Calculated properties

## YScGe$_2$O$_7$ (#5)
DFT-r2SCAN results
unit-cell volume: 289.7 Å³
number of formula units Z: 2

## Sc$_2$SiSe$_4$ (#227)
r2SCAN+rVV10 results
unit-cell volume (56 atoms): 1368 Å³

## Li$_2$HfZnIn$_2$ (#107)
DFT (LDA) results
unit-cell volume: 399.3 Å³
number of formula units Z: 4
volume per atom: 16.64 Å³

## BiScSb2S6 (R3m)
SevenNet-l3i5+D3(BJ) (machine-learned potential) results
unit-cell volume (hexagonal axes): 689.4 Å³
number of atoms in the cell: 30

## ScTiSnN (#187)
DFT-PBEsol results
unit-cell volume (8 atoms): 121.6 Å³

## Cr$_3$IrN (#221)
DFT-r2SCAN results
unit-cell volume (5 atoms): 58.45 Å³

## BiScSe$_3$ (#70)
r2SCAN+rVV10 results
unit-cell volume: 2170 Å³
number of atoms in the cell: 80
volume per atom: 27.13 Å³

## Sr$_4$Ni$_3$F$_{14}$ (#189)
PBE+U results
unit-cell volume: 291.1 Å³
number of atoms in the cell: 21

## Ag$_9$Zn (#83)
DFT-r2SCAN results
unit-cell volume: 170.0 Å³
number of atoms in the cell: 10

## CsLi2As (R-3m)
DFT (LDA) results
unit-cell volume (hexagonal axes): 304.8 Å³
number of formula units Z: 3

## Co$_2$GaB (#38)
DFT-r2SCAN results
unit-cell volume: 80.32 Å³
number of atoms in the cell: 8

## Hf$_8$Pd$_7$BeSn$_8$ (#216)
DFT-r2SCAN results
unit-cell volume: 2002 Å³
number of formula units Z: 4

## Co4NiAl5 (P4/mmm)
DFT-r2SCAN results
unit-cell volume (10 atoms): 113.6 Å³

## Y$_3$AuAg$_2$ (#164)
DFT (LDA) results
unit-cell volume: 132.0 Å³
number of atoms in the cell: 6

## Fe8Co2Si (C2/m)
DFT-r2SCAN results
unit-cell volume (Z = 2): 252.3 Å³

## titanium(IV) bromide (#13)
vdW-DF-cx results
unit-cell volume (Z = 2): 290.3 Å³
volume per atom: 29.03 Å³

## Cu$_6$InGa (#187)
r2SCAN+SOC results
unit-cell volume: 104.0 Å³
number of atoms in the cell: 8

## zinc-blende GeSi (#216)
DFT-HSE06 results
unit-cell volume: 171.0 Å³
number of formula units Z: 4

## MgGa$_2$Br$_8$ (#12)
r2SCAN+rVV10 results
unit-cell volume: 673.9 Å³
number of atoms in the cell: 22

## Sn$_2$PtSe$_6$ (#164)
SCAN+rVV10 results
unit-cell volume: 221.6 Å³
number of formula units Z: 1

## In$_2$Hf$_2$(Se$_2$)(P$_2$Se$_6$)Se$_4$ (#2)
DFT-r2SCAN results
unit-cell volume (36 atoms): 981.0 Å³
volume per atom: 27.25 Å³

## Ag$_2$PdSn (#156)
DFT (LDA) results
unit-cell volume (Z = 1): 69.81 Å³
volume per atom: 17.45 Å³

## Cs2BaF4 (Pbam)
DFT-r2SCAN results
unit-cell volume (14 atoms): 359.7 Å³
volume per atom: 25.69 Å³

## HfNbO4 (Pc)
DFT-PBE results
unit-cell volume: 136.1 Å³
number of formula units Z: 2

## Cs$_6$ZnSnTe$_6$ (#8)
PET-OMat-S+D3(BJ) (machine-learned potential) results
unit-cell volume (Z = 2): 1342 Å³

## BaAg$_2$GaO$_4$ (#23)
DFT-r2SCAN results
unit-cell volume: 238.7 Å³
number of atoms in the cell: 16

## HfTiV$_2$Pd$_{12}$ (#139)
DFT-PBEsol results
unit-cell volume: 465.9 Å³
number of formula units Z: 2

## Sc7Sb2Te2 (Imm2)
DFT-r2SCAN results
unit-cell volume (Z = 2): 525.8 Å³
volume per atom: 23.90 Å³

## ZrHfGe$_2$Sb$_2$ (#99)
rev-vdW-DF2 results
unit-cell volume (6 atoms): 129.0 Å³

## SnGe$_2$C$_4$Si (#40)
PET-OMAD-S (machine-learned potential) results
unit-cell volume: 398.3 Å³
number of formula units Z: 4

## HfNbAg (#129)
DFT-r2SCAN results
unit-cell volume (Z = 2): 113.0 Å³

## rorisite (CaFCl) (#129)
PET-OMAD-S (machine-learned potential) results
unit-cell volume (Z = 2): 99.94 Å³
volume per atom: 16.66 Å³